First-principles data

| formula | space group | case | method | remark | result |
|---|---|---|---|---|---|
| TlNaK2O3 | P2_1/c, #14 | gap: HSE06, wavelength: 250, thickness: 500 | r²SCAN with independent particles and HSE06's gap, at long wavelengths | - | long-wave refractive index by independent particles 1.84; long-wave birefringence by independent particles 0.070 |
| Ag2AlAsS4 | P1 | - | r2SCAN meta-GGA | signs depend on the cell's orientation | Pockels coefficient (r13) 1.39 pm/V; Pockels coefficient (r33) -1.26 pm/V; Pockels coefficient (r11) 1.00 pm/V; Pockels coefficient (r31) -0.67 pm/V; Pockels coefficient (r21) 0.30 pm/V; Pockels coefficient (r12) 0.28 pm/V |
| RuCo3Zr2 | P6_3/mmc, #194 | - | r2SCAN meta-GGA | - | electrons per atom (filled shells, Zr 4d) 3.1; band centre from the Fermi level (filled shells, Zr 4d) -2.62 eV; electrons per atom (filled shells, Co 3d) 7.8; band centre from the Fermi level (filled shells, Co 3d) -2.58 eV; electrons per atom (filled shells, Ru 4d) 7.4; band centre from the Fermi level (filled shells, Ru 4d) -2.76 eV |
| Al2AuTi3 | Cmmm, #65 | - | r2SCAN meta-GGA | metallic, and in good metals electrons carry most of the heat | bulk over shear modulus 1.89; longitudinal sound speed 5.72 km/s; transverse sound speed 3.19 km/s; mean sound speed 3.55 km/s; Debye temperature 416 K; minimum lattice thermal conductivity 1.0 W/(m K) |
| PbPo | Fm-3m | (001) surface, 13.1 Å film | TASK | - | surface electron affinity 2.9 eV |
| BeGePAs | I212121 | - | HSE06 hybrid DFT | - | formation energy -0.3 eV/atom |
| germanium diarsenide | Pbam, #55 | - | r²SCAN+rVV10 | - | shear modulus 18.0 GPa; Young's modulus 44.3 GPa; Poisson ratio 0.23; density 5.13 g/cm³; hydrostatic bulk modulus 22.4 GPa; universal anisotropy index 2.7 |
| Sn2Al2La3 | Immm, #71 | (100) slab, 4.4-Å-thick slab | HSE06 hybrid DFT | - | calculated band gap 0.0 eV |
| alpha-magnesium pyrovanadate | P2_1/c, #14 | lithium-on-magnesium substitution, crystallographic site 4e, x/a = 0.31, y/b = 0.11, z/c = 0.18 | DD-RSH-CAM | - | transition level above valence band (+1/0) 1.71 eV; transition level below conduction band (+1/0) 4.96 eV; transition level above valence band (0/-1) 2.32 eV; transition level below conduction band (0/-1) 4.35 eV |
| Zn2CuY3 | Cmmm, #65 | - | r2SCAN meta-GGA | - | unscreened plasma energy of free electrons 4.03 eV; least unscreened plasma energy over polarisations 3.88 eV; lowest plasmon 12.40 eV; sunlight absorbed by an opaque piece 46 %; daylight through a 10 nm film 33 %; width of hyperbolic range 0.00 eV |
| RhHf4N2 | Cmcm, #63 | - | r2SCAN meta-GGA | - | absorption of a small sphere in water (400 to 700 nm) 19 μm²/μm³; absorption of a small sphere in water (700 to 1350 nm) 4.9 μm²/μm³ |
| UBa2Cs2S6 | C2/m, #12 | at T = 600 K | r²SCAN+rVV10 | - | frequency below which heat is carried in 100 nm grains (50%) 38 cm-1; frequency below which heat is carried in 100 nm grains (90%) 114 cm-1 |
| Nb4CaO6 | P4/mmm, #123 | - | r2SCAN meta-GGA | - | field gradient Vzz (Ca) 0.03 ×10²¹ V/m² |
| C2/m Ni3Sn4(001) grown on P4_2/nmc HfO2(100) | - | - | r²SCAN+rVV10 | - | shortest distance across 2.03 Å; interface dipole 0.956 eV |
| Lu2S2Te | P-3m1, #164 | constrained to the La2S2Te lattice | r²SCANh | - | calculated smallest direct gap 3.071 eV |
| Zn3AgZr4 | P4/mmm, #123 | - | r2SCAN meta-GGA | - | mean interband ε2 from 800 to 2500 nm 32 |
| ZnSi2C2 | R-3m, #166 | (0001) slab | r2SCAN meta-GGA | - | surface energy 1.2 J/m2 |
| Al3OsY10 | P6_3/mmc, #194 | - | r2SCAN meta-GGA | - | electrons outside the atoms per formula unit 0.89 |
| V4CaO9 | P4/n, #85 | - | r²SCAN+U | - | density 3.73 g/cm³; energy above competing phases 8 meV/atom |
| CoSeS | P213 | - | r2SCAN meta-GGA | - | density of states within about 0.4 eV of the Fermi level 0.758 states/eV per atom |
| TaSr3As3O | Pnma, #62 | - | r²SCAN, of the electrons alone, at long wavelengths | - | birefringence 0.351; refractive index 2.569 |
| RuCa2K3O6 | C2/m, #12 | at T = 300 K | r2SCAN meta-GGA | - | lattice thermal conductivity within one 100 nm grain (a) 4.4 W/(m K); lattice thermal conductivity within one 100 nm grain (b) 3.8 W/(m K); lattice thermal conductivity within one 100 nm grain (c) 3.4 W/(m K) |
| Fe2InO | I41/amd | - | PBEsol+DMFT | not the ground state | calculated band gap 0.0 eV |
| vanadium(IV) carbonate | P-1, #2 | - | r²SCAN+U+rVV10 shifted to the HSE06 gap | - | onset of direct absorption at 1 per μm 2.92 eV; calculated onset above band gap 0.25 eV; onset of direct absorption at 10 per μm 3.67 eV; direct absorption at 589 nm 0.00 per μm; efficiency of an ideal solar cell 0.5 μm thick by direct absorption 3.7 % |